| formula | symmetry | method | result |
|---|---|---|---|
| V4Ge3Sn | R3m | HSE12 | cell volume V (hexagonal axes) 426.6 Å³; number of formula units Z 3 |
| RbRhSe2 | R-3m | r2SCAN+rVV10 | unit-cell volume (hexagonal axes, 12 atoms) 283.9 Å³ |
| DyAuPd4 | F-43m | PET-OMat-S (machine-learned potential) | cell volume (24 atoms) 425.0 Å³ |
| V2MoOs | Fm-3m | r2SCAN meta-GGA | unit cell volume (16 atoms) 221.6 Å³ |
| BaSrNi2Sn2 | Cm | PET-MAD-S 1.6 (machine-learned potential) | unit cell volume 318.7 Å³; number of atoms in the cell 12 |
| Ca2Cu2SbAs | P-6m2 | PET-OMAD-S (machine-learned potential) | cell volume V 125.9 Å³; number of atoms in the cell 6 |
| V2CoNi2Si4 | P3m1 | SCAN | unit cell volume 119.4 Å³; number of formula units Z 1 |
| Sr3Ti2PbO9 | P4/mmm | MACE-MPA-0 (machine-learned potential) | conventional cell volume 201.6 Å³; number of atoms in the cell 15 |